Simulation summary

| Compound | Symmetry | Case | Method | Calculated gap between filled and empty levels [eV] |
|---|---|---|---|---|
| B20 RuGe | P213 | bromine substituting for germanium, 1 in 16 | r²SCAN+D3(BJ) | 0.000 |